DFT results

Compound & Space group & Method & Result \\
\hline
La4IrPd intermetallic & No. 11 & r2SCAN meta-GGA & volume of the conventional unit cell (12 atoms) 358.3 Å³ \\
tin telluride & No. 63 & r²SCAN+D3(BJ) & volume of the conventional unit cell 304.1 Å³; number of formula units Z 4 \\
La8CoPdPt2 intermetallic & No. 10 & r2SCAN meta-GGA & volume of the conventional unit cell 386.3 Å³; number of atoms in the cell 12; volume per atom 32.19 Å³ \\
Pt2LaGeSi & No. 25 & DFT (PBEsol) & volume of the conventional unit cell (Z = 2) 185.1 Å³ \\
barium pernitride & No. 15 & r²SCAN+rVV10 & volume of the conventional unit cell 218.2 Å³; number of atoms in the cell 12 \\
YRhZn4 intermetallic & No. 216 & DFT-LDA & volume of the conventional unit cell (Z = 4) 340.9 Å³; volume per atom 14.20 Å³ \\
CsRb3Mg2I8 (cesium rubidium magnesium iodide) & No. 6 & r²SCAN+rVV10 & volume of the conventional unit cell 631.1 Å³; number of formula units Z 1 \\
Cs4AsO3 & R-3m & r²SCAN+rVV10 & volume of the conventional unit cell (hexagonal axes) 1797 Å³; number of atoms in the cell 48; volume per atom 37.44 Å³ \\